With DFT (r2SCAN), we obtain for Pt2ZnAl2 (P-3m1) (at 8 GPa) a cell parameter a of 4.134 Å, a cell length c of 5.153 Å, a crystal density of 11.10 g cm⁻³, an average nearest-neighbor distance of 2.472 Å and an average Al-site bond length (5 nearest neighbors) of 2.561 Å.